Mo1 Nb4 Si1 Sn2 in I4/mcm, no. 140 was studied in r²SCAN, where its per-atom electron population of the occupied Sn(5p) states equals 2.8, its tin 5p band centre (filled states only, Fermi level at zero) equals -3.49 eV, its per-atom electron population of the occupied Si(3p) states equals 2.8 and its silicon 3p band centre (filled states only, Fermi level at zero) equals -4.12 eV.
Within PBEsol, In1 Nb1 Ru1 Sc1 in P4mm, no. 99 is found to have a volume per atom of 18 Å^3/atom.